{"compound": "alpha-CaF2", "system": "V_Ca–F_i", "method": "PBE0", "complex binding energy (positive means attraction) for (V_Ca-F_i)^{1-} from V_Ca^{1-} + F_i^{0} [eV]": 1.26, "complex binding energy (positive means attraction) for (V_Ca-F_i)^{2-} from V_Ca^{2-} + F_i^{0} [eV]": 0.42}
{"compound": "InP", "system": "Mg_In–Mg_In", "method": "HSE06", "remark": "the host may rearrange around Mg_In–Mg_In(0)", "complex binding energy (positive means attraction) for Fermi level at the valence band maximum [eV]": -0.10, "complex binding energy (positive means attraction) for neutral pair from neutral constituents [eV]": -0.10}
{"compound": "zinc-blende SiGe", "space_group": "F-43m", "system": "B_Si–O_i, chemically ordered alloy", "method": "r2SCAN", "remark": "B_Si(-1) can rearrange into a lower defect", "complex binding energy (positive means attraction) for (B_Si-O_i)^{1-} from B_Si^{1-} + O_i^{0} [eV]": 0.22}
{"compound": "4H-SiC", "space_group": "P63mc", "system": "S on C's site next to interstitial O", "method": "HSE06", "remark": "S_C–O_i(+2) is lower with its parts further apart", "complex binding energy (positive means attraction) for (S_C-O_i)^{2+} from S_C^{2+} + O_i^{0} [eV]": -0.08}
{"compound": "Si", "system": "Ge_Si–Cu_i", "method": "HSE06", "complex binding energy (positive means attraction) for Fermi level at the valence band maximum [eV]": 0.00, "complex binding energy (positive means attraction) for Fermi level in the middle of the gap [eV]": 0.00, "complex binding energy (positive means attraction) for Fermi level at the conduction band minimum [eV]": -0.01, "complex binding energy (positive means attraction) for neutral pair from neutral constituents [eV]": -0.01}
{"compound": "zinc-blende CdTe", "space_group": "F-43m", "system": "Cl on Te's site next to Na on Cd's site", "method": "HSE06", "complex binding energy (positive means attraction) for (Cl_Te-Na_Cd)^{0} from Cl_Te^{1+} + Na_Cd^{1-} [eV]": 0.89}
{"compound": "monoclinic HfO2", "space_group": "P21/c", "system": "Lu on Hf's site next to N on O's site", "method": "PBE0", "complex binding energy (positive means attraction) for (Lu_Hf-N_O)^{2-} from Lu_Hf^{1-} + N_O^{1-} [eV]": -0.40}
{"compound": "HfZrO4", "space_group": "Pc", "system": "La_Hf–Sr_Hf, chemically ordered alloy", "method": "HSE06", "remark": "the host may rearrange around La_Hf–Sr_Hf(+1); the host may rearrange around Sr_Hf(+1)", "complex binding energy (positive means attraction) for (La_Hf-Sr_Hf)^{1+} from La_Hf^{0} + Sr_Hf^{1+} [eV]": 0.18}
{"compound": "GaAs", "system": "Be_Ga–Si_Ga", "method": "r2SCAN", "complex binding energy (positive means attraction) for (Be_Ga-Si_Ga)^{0} from Be_Ga^{1-} + Si_Ga^{1+} [eV]": 0.27}
{"compound": "beta-Ga2O3", "system": "Li_Ga–Si_Ga", "method": "HSE06", "complex binding energy (positive means attraction) for (Li_Ga-Si_Ga)^{1+} from Li_Ga^{0} + Si_Ga^{1+} [eV]": 0.46, "complex binding energy (positive means attraction) for (Li_Ga-Si_Ga)^{0} from Li_Ga^{1-} + Si_Ga^{1+} [eV]": 0.69, "complex binding energy (positive means attraction) for (Li_Ga-Si_Ga)^{1-} from Li_Ga^{2-} + Si_Ga^{1+} [eV]": 0.97}
{"compound": "InGaZnO4", "space_group": "P2/m", "system": "Al_Zn–V_Ga, chemically ordered alloy", "method": "HSE06", "remark": "Al_Zn–v_Ga(-2) can rearrange into a lower defect; Al_Zn–v_Ga can rearrange into a lower defect; the host may rearrange around v_Ga(0); v_Ga can rearrange into a lower defect", "complex binding energy (positive means attraction) for Fermi level in the middle of the gap [eV]": 0.95}
{"compound": "CuAu-type InGaAs2", "system": "Si_In–V_Ga, chemically ordered alloy", "method": "HSE06", "remark": "Si_In–v_Ga(0) may not be converged; Si_In–v_Ga can rearrange into a lower defect; v_Ga can rearrange into a lower defect", "complex binding energy (positive means attraction) for Fermi level at the valence band maximum [eV]": 0.41, "complex binding energy (positive means attraction) for neutral pair from neutral constituents [eV]": 1.04}